Calculated properties

crystal & space group & system & method & remark & surface ionization energy [eV] \\
\hline
orthorhombic Na$_3$AlP$_2$ & Ibam & (110) facet, top layer half a plane of Na, then Na, from the bulk band edges & r²SCAN & - & 2.46 \\
monoclinic GaVO$_2$(OH)$_2$ & C2/m & (100) facet & r2SCAN+rVV10 & - & 3.47 \\
Gd11Y5O24 & C2 & (001) surface, ending in GdO2 over O, 2 Y, O, GdO2, GdO3 and 2 Gd, from the bulk band edges & HSE06 & - & 5.84 \\
LaO2 & Amm2 & (010) surface, 5.6 Å film & HSE06 & - & 5.75 \\
rhombohedral Li$_2$HCl & R-3m & (11-20) facet, slab thickness = 8.3 Å & GGA-PBEsol & - & 5.22 \\
Cd5OS4 & I-4m2 & (100) surface, 6.1 Å film & HSE06 & doubtful: the cells may differ in a second way, such as a distortion that only some of them made, so their differences needn't come from the stated change & 6.09 \\
monoclinic C$_2$H$_4$LiO$_5$P & P2$_1$/c & (001) facet, top layer H, then LiO, from the bulk band edges & HSE06 & - & 8.10 \\
double perovskite Y$_2$NiMnO$_6$ & - & (010) facet, top layer O, then O and Y, from the bulk band edges & r2SCAN+U & - & 6.32 \\
trigonal CaZn$_2$Sb$_2$ & P-3m1 & (10-12) facet, top layer half a plane of Ca, then Zn, from the bulk band edges & HSE06 & - & 3.46 \\
CsAgSnCl6 & P312 & (11-20) surface, 6.8 Å film & HSE06 & - & 7.40 \\
monoclinic Ba$_2$Ca$_3$O(O$_2$)$_4$ & C2 & (201) facet & r²SCAN & - & 4.40 \\
Ba2SiS4 & Pnma & (001) surface, ending in Ba over 2 S, BaS2, Si, Si and BaS, from the bulk band edges & r2SCAN+rVV10 & - & 4.76 \\